Simulation summary

At the r2SCAN + spin-orbit coupling level, FeNi7 in Fm-3m, No. 225 shows a Fe orbital moment for magnetization along the a axis of 0.046 Bohr magnetons.